Computed values

Task: estimate the LDA (VWN) result for Bi2SnCd (Fm-3m) (at 3 GPa).
Answer: mean density of states in a window of roughly ±0.2 eV centred on EF 0.574 states/eV per atom and avg. Fermi velocity vF 8.659 10⁵ m/s

Task: estimate the PBEsol result for Nb2Mn2Al (C2/m) (remark: the magnetic order is undecided).
Answer: magnetic moment per atom 0.00 μB per atom